First-principles data

When cubic Ba2CdUO6 [Fm-3m, #225] is calculated with DFT (r2SCAN), the energy separation to the next conduction band is 0.87 eV, the effective hole mass is 1.3 m₀, the effective hole mass for density of states calculations is 11 m₀, the N_V (300 K) is 9.3e+20 cm^-3 and the splitting of the top two valence bands is 0.00 eV.
We ran hybrid DFT (HSE06) on orthorhombic AlGaNAs [Pmm2, #25] (Pmm2 ordering, 44% unlike pairs) (remark: doubtful: it includes the strain energy of another functional's geometry) and found that its ΔH_f is -0.43 eV per atom.
We ran DFT (r2SCAN) on monoclinic Ba3Pd4Zn7 [C2/m, #12] and found that its (ρλ)_max (worst transport axis) is 39.7 ×10⁻¹⁶ Ω m².
When BaPbSn [P2/m] (start: HSE06) is calculated with G0W0@HSE06 with spin-orbit coupling, the energy margin of the topological classification (G0W0) is 0.58 eV, the E_inv (G0W0, negative for inverted bands) is -2.03 eV and the lasting inversion energy from one-shot GW is -0.58 eV.